First-principles data

CoPt6In in P4/mmm (+1% biaxial strain in the (001) plane) was studied in GGA-PBEsol (remark: not the ground state), where its volume equals 15 Å³ per atom.